monoclinic Ni13Al4Sb2Si2O28 (space group C2/m) | r2SCAN+U | hole effective density of states (Nv) at room temperature 3.8e+20 per cm³ | valence-band separation Ev1 − Ev2 within the VBM spin channel 0.15 eV | ΔE to VB top of opposite spin 0.13 eV
harmunite (CaFe2O4) | r2SCAN+U | hole effective density of states (Nv) at room temperature 1.3e+20 per cm³ | valence-band separation Ev1 − Ev2 within the VBM spin channel 0.00 eV | ΔE to VB top of opposite spin 0.15 eV